1. V4Co2BeB12 (space group Immm): r²SCAN total magnetic moment 0.00 μB per formula unit
2. Na3In2Bi2Sb (space group Cmcm): r2SCAN+rVV10 total magnetic moment 0.00 μB per formula unit
3. Ti3Co3GeSi2 (space group P-62m): WC total magnetic moment 0.00 μB per formula unit
4. Ba4TiIr2O12 (space group R-3m): r²SCAN (remark: the magnetic order is undecided) total magnetic moment 0.00 μB per formula unit
5. LuNiF6 (space group R-3): r²SCAN (remark: doubtful: the cell isn't fully relaxed; another spin order may be lower) total magnetic moment 3.00 μB per formula unit
6. indium orthovanadate-I: GGA-PBEsol total magnetic moment 0.00 μB per formula unit
7. Li3YCu8 (space group P3m1): r²SCAN total magnetic moment 0.00 μB per formula unit
8. Mo3MnN4 (space group P2/m): GGA-PBEsol (remark: another spin order may be lower) total magnetic moment 1.26 μB per formula unit